| compound | space group | system | theory | result | observed |
|---|---|---|---|---|---|
| Bi2CdCoO6 | P1 | - | r²SCAN+U | hole mass 24° off [111] 2.5 m_0; hole effective mass m_h* at 21° from [010] 3.8 m_0; hole mass 17° off [10−1] 7.8 m_0 | - |
| PrP5 | P21/m | holes | DFT-HSE06 | S (600 K, doping 1e+18 cm⁻³) 458 μV/K; S (600 K, doping 1e+19 cm⁻³) 381 μV/K; S (600 K, doping 1e+20 cm⁻³) 204 μV/K; S (600 K, doping 1e+21 cm⁻³) 82 μV/K | - |
| NbIr3 | Pm-3m | +2% uniaxial strain along [111] | DFT-r2SCAN | wavenumber of the lowest-lying optical phonon at the Brillouin zone centre (negative if imaginary) 123.6 cm^-1 | - |
| Cu3WO6 | Pa-3 | - | DFT-r2SCAN | DOS effective mass m_d* of the conduction band 14 m_0; conduction-band effective DOS at 300 K 1.4e+21 cm⁻³; spacing of the two lowest conduction bands in the spin channel of the CBM 0.00 eV; hole effective mass m_h* 49 m_0; m_dh* 29 m_0; 300 K effective density of valence-band states N_V 3.9e+21 cm⁻³ | - |
| Sc4AgNi2Cd | R-3m | on the lattice of Sc4AgNi2Zn | BEEF-vdW | density of states N(E) averaged over approximately E_F ± 0.2 eV 0.770 states/eV per atom | - |
| LaGaO2 | R-3m | - | DFT-r2SCAN | ΔH_f -2.70 eV per atom | - |
| BaCa2Mg2Sn2 | R-3m | - | DFT-r2SCAN | interband part of Im ε(ω) at a photon energy of 3 eV 14; interband part of Im ε(ω) at a photon energy of 5 eV 6.8 | - |
| GaV4Te8 | F-43m | - | r²SCAN+rVV10 | magnetic moment 0.54 μB/atom | - |
| Fe13Ga3 | Amm2 | - | DFT-r2SCAN | magnetic moment 2.11 μB/atom | - |
| RbK2AgBr4 | Cmcm | - | r²SCAN+rVV10 | effective mass of electrons along the crystallographic a axis 0.35 m_0; electron effective mass along [010] 0.51 m_0; m_e*[001] 0.51 m_0 | - |
| VSn2 | Fddd | - | DFT-PBEsol | K_0 108 GPa | - |
| RbCaLaBr6 | P-31c | - | r²SCAN+rVV10 | magnitude of e²qQ/h at the Ca site 0.115 MHz; max. NQR freq. (Ca) 0.025 MHz; La-site V_zz 0.83 ×10²¹ V/m²; η_Q(La) 0.00; magnitude of e²qQ/h at the La site 4.11 MHz; max. NQR freq. (La) 0.881 MHz | - |
| AgGa2Al5 | C2/m | - | DFT-r2SCAN | density of states N(E) averaged over approximately E_F ± 0.4 eV 0.327 states/eV per atom | - |
| Ba2Pt8As | Amm2 | - | DFT-r2SCAN | abs. cross section per particle volume (small sphere in water, 400–700 nm) 16 μm²/μm³; abs. cross section per particle volume (small sphere in water, 700–1350 nm) 4.8 μm²/μm³ | - |
| KH2PO4 | Cc | - | r²SCAN+SOC | r²SCAN energy gap with spin-orbit interaction 6.07 eV | KH2PO4 (I-42d): optical gap 7.0 eV (approximate one-photon absorption edge) |
| Li3Sc2HfS6 | C2/m | - | DFT-r2SCAN | Fermi-level DOS including spin-orbit effects 0.29 per eV per atom; cohesive energy E_c including the spin-orbit interaction 4.94 eV per atom | - |